Computed values

Sr6SeTeS4 (space group C2)
functional: HSE06
average nearest-neighbor distance around Sr (CN = 6): 3.099 angstrom